Simulation summary

Calculations on aluminum-doped 4H-SiC with a doping concentration of 10^18.25 cm⁻³, annealed at 1200 °C after growth at 1300 °C, an anion share of 1 and a hydrogen pressure of 10^−1 bar with HSE06 defect energies in mass action (remark: hydrogen from H2 or its compound with the anion, whichever gives it the lower chemical potential) yield a log10 of the hole concentration in cm⁻³ of 17.23, a base-10 logarithm of the compensating charge per cubic centimeter of 12.58 and a supersaturation of the dopant of -0.344 eV. With VASP (PBEsol with hybrid band edges), we obtain for AlSb–AlAs mixed crystal with 40% AlAs and Be impurities at a density of 10^19 cm⁻³ (growth conditions: 600 °C, anion share 0.5) a log10 of the hole concentration in cm⁻³ of 18.93, a common logarithm of the solubility per cubic centimeter of 18.21 and a supersaturation of the dopant of 0.265 eV. Calculations on SnO, doped with 10^19.8 cm⁻³ Na, grown at 400 °C with anion share 1 and 10^−3 bar of hydrogen with VASP (PBEsol with hybrid band edges) (remark: hydrogen from H2 or its compound with the anion, whichever gives it the lower chemical potential) yield a log10 of the hole concentration in cm⁻³ of 19.80, an acceptor level above the valence band maximum of 0.0606 eV, a base-10 logarithm of the compensating charge per cubic centimeter of 15.61 and a supersaturation of the dopant of 0.384 eV. With VASP (PBEsol), we obtain for Be-doped BAs (10^18.76 cm⁻³) grown at 900 °C with an anion share of 0.5 a log10 of the hole concentration in cm⁻³ of 18.76, an acceptor level above the valence band maximum of 0.0454 eV, a common logarithm of the solubility per cubic centimeter of 19.87 and a supersaturation of the dopant of -0.464 eV. With VASP (PBEsol with hybrid band edges), we obtain for Na-doped SnSe (10^19 cm⁻³) grown at 450 °C with an anion share of 1 a log10 of the hole concentration in cm⁻³ of 19.09, a base-10 logarithm of the compensating charge per cubic centimeter of 13.6 and a supersaturation of the dopant of -0.275 eV. Calculations on WSe2, doped with 10^18.5 cm⁻³ Ta, grown at 800 °C with anion share 1 and 10^−4 bar of hydrogen, annealed at 675 °C with our DFT code (r²SCAN) yield a log10 of the hole concentration in cm⁻³ of 18.11, a common logarithm of the solubility per cubic centimeter of 20.31 and a supersaturation of the dopant of -0.735 eV. Calculations on Nb-doped WS₂ (10^20.46 cm⁻³) grown at 1100 °C with an anion share of 0.85 with HSE06 defect energies with mass action yield a log10 of the hole concentration in cm⁻³ of 20.46 and a supersaturation of the dopant of -0.160 eV. Calculations on silicon containing 10^18.7 In atoms/cm³ and 10^20 Sn atoms/cm³ as grown in a 10^0 bar hydrogen ambient at 750 °C with VASP (PBEsol with hybrid band edges) yield a log10 of the hole concentration in cm⁻³ of 18.14, a base-10 logarithm of the compensating charge per cubic centimeter of 13.16 and a supersaturation of the dopant of 0.782 eV. With VASP (PBEsol with hybrid band edges), we obtain for ZnTe, doped with 10^17.4 cm⁻³ As, grown at 920 °C with anion share 0.38 a log10 of the hole concentration in cm⁻³ of 17.37, a base-10 logarithm of the compensating charge per cubic centimeter of 14.27 and a supersaturation of the dopant of -0.868 eV. Calculations on P-doped ZnTe (10^19.1 cm⁻³) grown at 1000 °C with an anion share of 0.2 with VASP (PBEsol with hybrid band edges) yield a log10 of the hole concentration in cm⁻³ of 19.08, an acceptor level above the valence band maximum of 0.0447 eV and a supersaturation of the dopant of -0.152 eV. Calculations on GaSb grown in a hydrogen ambient (10^−1 bar, 700 °C, anion share 0.7) with Zn at a doping level of 10^20.27 cm⁻³ and given a post-growth anneal at 450 °C with HSE (33% exact exchange) defect energies in mass action yield a log10 of the hole concentration in cm⁻³ of 20.27, a base-10 logarithm of the compensating charge per cubic centimeter of 17.64, a common logarithm of the solubility per cubic centimeter of 20.55 and a supersaturation of the dopant of -0.192 eV. Calculations on Be-doped GaAs (10^17.85 cm⁻³) grown at 900 °C with an anion share of 0 with VASP (PBEsol with hybrid band edges) yield a log10 of the hole concentration in cm⁻³ of 17.80, an acceptor level above the valence band maximum of 0.0202 eV, a base-10 logarithm of the compensating charge per cubic centimeter of 13.86 and a supersaturation of the dopant of -0.769 eV.